Compound	Symmetry	Case	Functional	Remark	Result
Ag3K4F10	I4/mmm	-	r²SCAN	-	computed band-gap energy 0.00 eV
LaB2O4Cl	P-1	-	r²SCAN	-	elastic modulus c24 -13.4 GPa; elastic modulus c25 -1.6 GPa; elastic modulus c26 -3.8 GPa; elastic modulus c34 3.5 GPa; elastic modulus c35 0.1 GPa; elastic modulus c36 8.9 GPa
GaAlMn2Ge2	Imma	-	HSE	-	density of states within about 0.4 eV of the Fermi energy 0.269 states/eV per atom; DOS spin polarization near E_F -12.14 %; maximum local spin moment 3.949 μB
GaTlCs2F6	Fm-3m	-	r²SCAN	-	energy offset between the first and second valence bands 1.58 eV
BaCu2SnS4	P3121	Ho on Cu's site, in the growth that favours it most	r2SCAN with HSE06 band edges	further charges may be stable	defect formation energy of the +2 charge state for E_F at the valence band edge 1.28 eV; defect formation energy of the +1 charge state for E_F at the valence band edge 2.57 eV; defect formation energy of the 0 charge state for E_F at the valence band edge 3.12 eV; defect formation energy of the -1 charge state for E_F at the valence band edge 4.66 eV; defect formation energy of the -2 charge state for E_F at the valence band edge 6.13 eV; defect formation energy of the -3 charge state for E_F at the valence band edge 8.58 eV
Mn4Ta2O9	P-3c1	-	r2SCAN+U	-	formation energy -2.62 eV atom⁻¹
MgZrN2	R-3m	Mg vacancy	r2SCAN with HSE06 band edges	further charges may be stable	charge-state transition level (4+/2-) referenced to the VBM 0.54 eV; charge-state transition level (4+/2-) under the CBM 1.50 eV
SnGaAg2S4	I-4	-	r²SCAN	-	density of states at the Fermi level 0.24 per eV per atom
SnAg2SeS2	Cmc2_1	-	r2SCAN + SOC	The undoped crystal's own electrons and holes change the coefficient by 10 μV/K or more up to 10¹⁹ per cm³ at 600 K and up to 10²⁰ at 900 K, and the second set's often at heavier doping and lower temperature too. Those values, of which some even have their sign reversed, hang on the gap, and on giving electrons and holes the same relaxation time. r2SCAN usually makes a gap too narrow. HSE06 gives these bands a gap of 1.04 eV	Seebeck tensor component S_cc at 300 K without doping -558 μV/K; Seebeck tensor component S_cc at 600 K without doping -258 μV/K; Seebeck tensor component S_cc at 900 K without doping -163 μV/K
a-Al2O3/FeRu interface	-	-	r2SCAN with HSE06 band edges	a learned potential made the glass; doubtful	hole injection barrier 3.989 eV
Ni4Ru2WNbSi10	C2	-	MACE-MPA-0 (machine-learned potential)	-	G_VRH 45.20 GPa; isotropic Young's modulus in the Voigt–Reuss–Hill (VRH) scheme 124.3 GPa; VRH Poisson's ratio 0.375; speed of sound (longitudinal, polycrystalline) 5.992 km/s; polycrystalline transverse sound velocity 2.676 km/s; elastic Debye temperature θ_D 368.3 K
Y6Fe2Pd	Immm	-	r²SCAN	-	Y 4d partial density of states at the Fermi level per eV per Y atom 0.81; Fe 3d partial density of states at the Fermi level per eV per Fe atom 0.55; Pd 4d partial density of states at the Fermi level per eV per Pd atom 0.15